Q: What does r2SCAN give for In2CrTeO8 in Cmmm?
A: The isochoric heat capacity (50 K) is 28 J/(mol K), the isochoric heat capacity (100 K) is 85 J/(mol K), the isochoric heat capacity (200 K) is 172 J/(mol K), the isochoric heat capacity (298 K) is 222 J/(mol K), the isochoric heat capacity (600 K) is 275 J/(mol K) and the isochoric heat capacity (1000 K) is 290 J/(mol K).

Q: What does r2SCAN+rVV10 give for monoclinic InTeO3F in P21/c?
A: The isochoric heat capacity (50 K) is 24.6 J/(mol K), the isochoric heat capacity (100 K) is 57.0 J/(mol K), the isochoric heat capacity (200 K) is 97.8 J/(mol K), the isochoric heat capacity (298 K) is 118.8 J/(mol K), the isochoric heat capacity (600 K) is 140.4 J/(mol K) and the isochoric heat capacity (1000 K) is 145.8 J/(mol K).